First-principles data

Q: What does r²SCAN+U give for the magnesium manganese fluoride MgMnF₆ (R3̄)?
A: The ΔE_f is -3.0 eV atom⁻¹.

Q: What does LDA give for the barium hafnium selenide Ba₂HfSe₄ (I4/mmm) (remark: doubtful: it includes the strain energy of another functional's geometry)?
A: The ΔE_f is -1.7 eV atom⁻¹.

Q: What does r2SCAN give for the Mo-Pt compound MoPt₇ (I4/mmm)?
A: The ΔE_f is -0.2 eV atom⁻¹.

Task: estimate the SOGGA result for the La-Pd-Cu-Al compound La₃Pd₂CuAl₃ (P6̄2m) (remark: doubtful: it includes the strain energy of another functional's geometry).
Answer: ΔE_f -0.6 eV atom⁻¹